Computed values

formula; symmetry; functional; hole effective mass (harmonic mean over directions) [mₑ]
YTeF; #63; SG4; 0.396